Simulation summary

formula	space group	method	result
TiNb3C4	R-3m	DFT (r2SCAN)	unit cell volume (hexagonal axes, 24 atoms) 263.8 Å³; volume per atom 10.99 Å³
V2NbC3	P-3m1	DFT (r2SCAN)	unit cell volume (6 atoms) 58.30 Å³
Ba2CuInS4	C222	DFT (r2SCAN)	unit cell volume 393.8 Å³; number of formula units Z 2
SrTa2O6	C2/m	r2SCAN+rVV10	unit cell volume (Z = 2) 261.2 Å³
La3OS3	Pnma	DFT (r2SCAN)	unit cell volume (Z = 4) 648.5 Å³; volume per atom 23.16 Å³
Li7Si2B3O12	P-4	DFT (r2SCAN)	unit cell volume 199.9 Å³; number of atoms in the cell 24
L12 VPt3	-	DFT (r2SCAN)	unit cell volume 59.28 Å³; number of formula units Z 1
chalcostibite CuSbS2	Pnma	r2SCAN+rVV10	unit cell volume (Z = 4) 328.8 Å³
Ni2CuAl2	C2/c	DFT (r2SCAN)	unit cell volume 237.0 Å³; number of atoms in the cell 20
Ti	Fm-3m	DFT (PBE)	unit cell volume (4 atoms) 70.08 Å³
MgZnBr4	P-1	PBE+D3(BJ)	unit cell volume 154.7 Å³; number of atoms in the cell 6
Cu2B3PS4	P1	DFT (PBE)	unit cell volume (10 atoms) 138.3 Å³
SnCdO2	P4mm	PBE+D3(BJ)	unit cell volume (Z = 1) 68.14 Å³; volume per atom 17.03 Å³
GeSSe	P3m1	rev-vdW-DF2	unit cell volume 65.00 Å³; number of formula units Z 1; volume per atom 21.67 Å³
MnP2O7	P21	r2SCAN+U	unit cell volume (Z = 2) 238.2 Å³
skutterudite Sn3Ir2Se3	R-3	DFT (r2SCAN)	unit cell volume (hexagonal axes, 96 atoms) 2202 Å³; volume per atom 22.94 Å³